| formula | symmetry | theory | remark | result |
|---|---|---|---|---|
| RbLi2Ga2(BO3)3 | P2/c | r²SCAN | - | 4p orbital population per Rb atom (occupied states) 6.0; occupied Rb 4p band center relative to the valence band maximum -8.70 eV; 4s orbital population per Ga atom (occupied states) 0.5; occupied Ga 4s band center relative to the valence band maximum -6.59 eV; 4p orbital population per Ga atom (occupied states) 0.8; occupied Ga 4p band center relative to the valence band maximum -4.28 eV |
| CsAgCl4 | C2/c | r2SCAN+rVV10 | - | energy above the convex hull 55 meV atom⁻¹; crystal binding energy relative to isolated atoms 2.69 eV per atom; crystallographic density Dx 3.62 g/cm3 |
| BiSb9 | Cm | r2SCAN+rVV10 | - | density of electronic states at εF 0.038 per eV per atom |
| a-Ta2O5–SiO2 (56.2 mol% Ta2O5, 43.8 mol% SiO2) | - | r2SCAN+rVV10 | a learned potential made the glass; this method failed its lab check; its conductivities tend to be low | vibrational thermal conductivity at 100 K in the Allen–Feldman model 0.327 W/(m K); vibrational thermal conductivity at 150 K in the Allen–Feldman model 0.431 W/(m K); vibrational thermal conductivity at 200 K in the Allen–Feldman model 0.504 W/(m K); vibrational thermal conductivity at 250 K in the Allen–Feldman model 0.560 W/(m K); vibrational thermal conductivity at 400 K in the Allen–Feldman model 0.664 W/(m K); vibrational thermal conductivity at 500 K in the Allen–Feldman model 0.702 W/(m K) |
| MgRhAu2 | I4/mmm | r²SCAN | - | reflectance at a wavelength of 450 nm 54 %; reflectance at a wavelength of 550 nm 55 %; reflectance at a wavelength of 633 nm 59 %; reflectance at a wavelength of 650 nm 59 % |
| Pt2CuAg5 | I4/mmm | r²SCAN | - | density of electronic states g(E) within roughly 0.4 eV on either side of the Fermi level 0.294 states/eV per atom; highest zone-center phonon frequency of the computed cell 200.0 cm⁻¹; alloy formation enthalpy from the Pm-3m parent compounds PtCu3 and PtAg3 48.10 meV atom⁻¹ |
| HfZr2NbZn8 | R3m | r²SCAN | - | ρλ product along the least favorable axis 47.9 ×10⁻¹⁶ Ω m² |
| Na2Cd2OsO6 | C2/m | r²SCAN | - | ΔEf -1.35 eV per atom |
| Ti4InSiN2 | P-6m2 | r²SCAN | - | theoretical VBM–CBM gap 0.00 eV |
| TiAsTe | Immm | r²SCAN | - | NN As–As separation 2.60 Å; nearest-neighbour Ti–As distance 2.70 Å; nearest-neighbour Ti–Te distance 2.85 Å |
| Au(AsF6)2 | P-1 | r2SCAN+rVV10 | - | stiffness matrix element C45 -4.5 GPa; stiffness matrix element C46 -2.0 GPa; stiffness matrix element C56 -1.1 GPa |
| MgAgInTe3 | Cm | optPBE-vdW | - | elastic-constant Debye temperature TD 156.1 K |